DFT results

Compound & Space group & Theory & Result \\
\hline
MgCu2Al & C2/m & PBEsol & cell volume V 109.8 Å³; number of atoms in the cell 8 \\
monoclinic In$_2$ZnTe$_4$ & C2 & PBEsol & unit-cell volume 459.0 Å³; number of formula units Z 2 \\
rhombohedral NbTaLi$_2$O$_6$ & R3 & MACE-MPA-0+D3(BJ) (machine-learned potential) & unit cell volume (hexagonal axes) 337.1 Å³; number of atoms in the cell 30 \\
cubic Os$_2$RbS$_6$ & Fd$\bar{3}$m & PBE & cell volume V 1764 Å³; number of formula units Z 8 \\
rhombohedral InLi$_2$KF$_6$ & R$\bar{3}$ & r²SCAN & volume of the unit cell (hexagonal axes, Z = 3) 445.2 Å³; volume per atom 14.84 Å³ \\
BaGeAs2O8 & C2/m & PBEsol & unit cell volume (24 atoms) 335.4 Å³; volume per atom 13.97 Å³ \\
orthorhombic InAlCdO$_4$ & Imma & MACE-MPA-0 (machine-learned potential) & volume of the conventional unit cell 351.0 Å³; number of formula units Z 4 \\
Ta2Co & I4/mcm & r²SCAN & unit cell volume 183.5 Å³; number of atoms in the cell 12 \\
tetragonal GaBP$_2$ & P$\bar{4}$m2 & LDA & volume of the conventional unit cell (Z = 1) 61.48 Å³; volume per atom 15.37 Å³ \\
trigonal Sc$_3$B$_5$N$_8$ & P3m1 & PBE+D3(BJ) & volume of the unit cell 166.8 Å³; number of formula units Z 1; volume per atom 10.43 Å³ \\
PbHg2ZnTe4 & R3m & PET-OMAD-S (machine-learned potential) & cell volume (hexagonal axes) 845.6 Å³; number of formula units Z 3 \\
tetragonal GaCd$_2$LiS$_4$ & I$\bar{4}$2m & HSE06 & cell volume V 365.5 Å³; number of formula units Z 2 \\